Calculated properties

monoclinic Au3 Zn7 (C2/m) was studied in r2SCAN meta-GGA, where its bulk modulus equals 116 GPa. Within r2SCAN meta-GGA, orthorhombic Co1 Pt5 Rh4 (Pmmm) is found to have a highest spin moment in any atom-centred sphere of 2.28 Bohr magnetons. Within DFT (PBEsol), tetragonal Mn4 Nb5 Ru1 (P4/mmm) ((001) in-plane biaxial strain of +1%) is found to have an energy relative to the unstrained structure of 3.700 meV per atom and an average in-plane stress (σxx + σyy)/2 (tensile > 0) of 4.530 GPa. Within HSE06 hybrid DFT, tetragonal Ge1 La1 Ni2 Sb1 (P4/nmm) is found to have a calculated energy gap of 0.00 eV.